Computed values

BIrO$_3$ [#167] by hybrid DFT (HSE06) => conventional cell volume (hexagonal axes, Z = 6) 273.6 Å³, volume per atom 9.120 Å³
CuNi2AuN [P4/mmm] by PET-OMat-S (machine-learned potential) => conventional cell volume (Z = 1) 57.48 Å³
AlCsO$_2$ [#227] by r2SCAN+rVV10 => conventional cell volume 531.2 Å³, number of atoms in the cell 32, volume per atom 16.60 Å³
AlAs$_3$Ga$_3$N [#6] by PET-OMAD-S (machine-learned potential) => conventional cell volume 154.7 Å³, number of atoms in the cell 8
AsCaHSr [#47] by DFT-PBE => conventional cell volume (Z = 1) 99.38 Å³
Ca2CoMoO6 [I4/m] by DFT-PBEsol => conventional cell volume (Z = 2) 224.5 Å³
Bi$_4$Nb$_{10}$O$_{36}$TcU [#2] by DFT (r2SCAN) => conventional cell volume (Z = 1) 683.3 Å³
CrHf$_5$Sb$_2$ [#140] by DFT (r2SCAN) => conventional cell volume (32 atoms) 666.6 Å³
O$_5$TaV [#107] by DFT-PBE => conventional cell volume (14 atoms) 244.1 Å³
Sc2MoN4 [P63/mmc] by DFT (r2SCAN) => conventional cell volume (14 atoms) 149.4 Å³, volume per atom 10.67 Å³
CaPb$_2$SrTe$_4$ [#10] by PET-OMAD-S (machine-learned potential) => conventional cell volume 271.7 Å³, number of formula units Z 1
O$_2$Pb [#61] by DFT (r2SCAN) => conventional cell volume 303.8 Å³, number of formula units Z 8
AlBGa$_2$P$_4$ [#111] by DFT (LDA) => conventional cell volume (Z = 1) 139.0 Å³
Ba$_4$BiO$_8$Ta [#65] by DFT-PBEsol => conventional cell volume (Z = 2) 487.6 Å³
Sr3LaGe4O12 [Im-3m] by r2SCAN+rVV10 => conventional cell volume (Z = 2) 456.0 Å³
Cd3PbTe4 [Pm-3m] by MS1 => conventional cell volume (8 atoms) 233.8 Å³